{"compound": "tetragonal potassium μ-oxo-bis(pentachlororuthenate(IV))", "space_group": "I4/mmm, no. 139", "method": "r2SCAN+rVV10", "energy of formation [eV per atom]": -1.61}
{"compound": "hexagonal niobium diboride", "system": "+2% (11-20) biaxial strain", "method": "DFT-PBEsol", "remark": "without LO-TO splitting", "top optical phonon [cm⁻¹]": 812}